Q: What does r2SCAN+rVV10 give for SnThCl₆ (P3̄1c)?
A: The energy of formation is -2.00 eV/atom.

Task: estimate the rev-vdW-DF2 result for Cd₄SrBaN₄ (C2/m).
Answer: energy of formation -0.10 eV/atom

Task: estimate the r2SCAN+rVV10 result for TlRbGe₂Cl₆ (C2/c).
Answer: energy of formation -1.29 eV/atom

Task: estimate the BEEF-vdW result for NbGaO₄ (C2/m).
Answer: energy of formation -2.38 eV/atom

Q: What does r2SCAN+rVV10 give for Ti₆O (P3̄1m)?
A: The energy of formation is -0.89 eV/atom.

Task: estimate the PET-MAD-S 1.6 (machine-learned potential) result for InAl3AsBi3 (Amm2).
Answer: energy of formation -0.11 eV/atom

Q: What does LDA give for TaZrK₂O₆ (Fm3̄m)?
A: The energy of formation is -2.90 eV/atom.

Task: estimate the r2SCAN+SOC result for Ag2ZnAlTe4 (Ama2) (remark: doubtful: it includes the strain energy of another functional's geometry).
Answer: energy of formation -0.32 eV/atom

Task: estimate the r2SCAN result for ZnMo2O7 (C2).
Answer: energy of formation -1.92 eV/atom

Task: estimate the r2SCAN result for YCo2B2 (I4/mmm).
Answer: energy of formation -0.53 eV/atom

Task: estimate the r2SCAN result for Sr2Mg2Ta3Fe2Ni2Sb3As2S2 (I-4m2).
Answer: energy of formation -0.82 eV/atom

Task: estimate the r2SCAN result for FeRh6Pt5 (Immm).
Answer: energy of formation -0.08 eV/atom

Task: estimate the r2SCAN result for Sc6VBi2 (P-62m).
Answer: energy of formation -0.43 eV/atom

Q: What does PBEsol give for HfPbS₃ (R3̄)?
A: The energy of formation is -1.14 eV/atom.

Q: What does r2SCAN give for ordered Hf₀.₇₅Ti₀.₂₅O₂ (C2/m)?
A: The energy of formation is -3.63 eV/atom.

Task: estimate the SevenNet-0 (machine-learned potential) result for Pt₃AuY₂ (P4mm).
Answer: energy of formation -0.98 eV/atom

Task: estimate the r2SCAN result for Ti2WB2C2 (P-6m2).
Answer: energy of formation -0.71 eV/atom

Task: estimate the r2SCAN result for W₂GdKO₈ (C2/c).
Answer: energy of formation -2.74 eV/atom

Q: What does r2SCAN give for Eu₂TeF₂ (I4/mmm)?
A: The energy of formation is -3.24 eV/atom.

Task: estimate the r2SCAN+rVV10 result for ordered CuTe₀.₂S₀.₈ (P3̄m1).
Answer: energy of formation -0.23 eV/atom

Q: What does r2SCAN give for Hg₆CdZn₃S₄Te₆ (Pm)?
A: The energy of formation is -0.34 eV/atom.

Task: estimate the MACE-MPA-0 (machine-learned potential) result for NaH₂I (Pmmn).
Answer: energy of formation -0.74 eV/atom

Task: estimate the r2SCAN+U result for Ta₂CrO₅N (Cmmm).
Answer: energy of formation -2.62 eV/atom

Task: estimate the r2SCAN+U+rVV10 result for NaSrMnBr5 (C2/c).
Answer: energy of formation -1.73 eV/atom

Task: estimate the PBEsol result for NbSiC2 (Pmc21).
Answer: energy of formation 0.07 eV/atom

Task: estimate the r2SCAN result for Ni₂SiP (P2₁/m).
Answer: energy of formation -0.43 eV/atom

Task: estimate the r2SCAN result for ErYMgS4 (Imma).
Answer: energy of formation -2.19 eV/atom

Q: What does LDA give for Cu₂Pt₃Ba (P6/mmm)?
A: The energy of formation is -0.49 eV/atom.

Task: estimate the r2SCAN result for Pd₈AsP₂ (Cm).
Answer: energy of formation -0.43 eV/atom

Q: What does RPA@r2SCAN give for AgInRuH6 (P312) (remark: doubtful: it includes the strain energy of another functional's geometry)?
A: The energy of formation is 0.20 eV/atom.

Task: estimate the HSE06 result for AlFeO₃ (R3̄).
Answer: energy of formation -2.42 eV/atom

Q: What does r2SCAN+rVV10 give for the random-alloy phase of HfSTe (P3̄m1)?
A: The energy of formation is -1.37 eV/atom.